Simulation summary

RuGa2 in I4/mmm, no. 139 / PBEsol+DMFT / electronic specific heat coefficient: 1.518 mJ/(mol K²)
W2Cu in Fmmm, no. 69 / PET-OMAD-S (machine-learned potential) / min. optical phonon freq. at Γ (imag. as negative): 63.25 1/cm / average linear thermal expansion coefficient at 300 K: 8.660 10⁻⁶/K / Grüneisen parameter at 300 K: 2.263 / Cp at 300 K: 72.72 J/(mol K) / S(298.15 K): 106.08 J/(mol K)
C12H16MgO8 in P21/c / r2SCAN+rVV10 / S_vib(50 K): 33 J/(mol K) / S_vib(100 K): 107 J/(mol K) / S_vib(200 K): 255 J/(mol K) / S_vib(298 K): 381 J/(mol K) / S_vib(600 K): 703 J/(mol K) / S_vib(1000 K): 1036 J/(mol K)
FeNi9Sb2 in P4/mmm, no. 123 / DFT-r2SCAN / E_hull: 41 meV atom⁻¹ / cohesive energy: 4.39 eV atom⁻¹ / density of states at the Fermi energy: 0.79 per eV per atom / bare linear specific-heat coefficient γb: 22.4 mJ/(mol K²) / density ρ: 9.53 g/cc / formation energy per atom including spin-orbit coupling: -0.087 eV atom⁻¹